r2SCAN, harmonic gives the vanadium boride V3B4 [No. 71] a maximum phonon frequency (r2SCAN) of 926 cm⁻¹, a minimum r2SCAN phonon frequency at cell-doubling zone-boundary points (negative if imaginary) of 141 cm⁻¹, an upper edge divided by lower edge of the lowest-frequency gap in the r2SCAN phonon spectrum (set to 1 without a gap) of 1.32 and a harmonic ρc_v(298 K) from r2SCAN of 3.07 MJ/(m³·K). r2SCAN, harmonic gives nacaphite (Na2Ca(PO4)F) a maximum phonon frequency (r2SCAN) of 1130 cm⁻¹, a minimum r2SCAN phonon frequency at cell-doubling zone-boundary points (negative if imaginary) of 47 cm⁻¹ and an upper edge divided by lower edge of the lowest-frequency gap in the r2SCAN phonon spectrum (set to 1 without a gap) of 1.18. r2SCAN, harmonic predicts that defect chalcopyrite zinc indium telluride has a maximum phonon frequency (r2SCAN) of 191 cm⁻¹, a minimum r2SCAN phonon frequency at cell-doubling zone-boundary points (negative if imaginary) of 29 cm⁻¹, an upper edge divided by lower edge of the lowest-frequency gap in the r2SCAN phonon spectrum (set to 1 without a gap) of 1.08, an RMS displacement of In along one axis at 0 K (r2SCAN) of 0.0434 angstrom, a centroid of the In-projected phonon DOS calculated with r2SCAN of 115 cm⁻¹ and an indium mean force constant ⟨F⟩ calculated with r2SCAN of 112 N/m.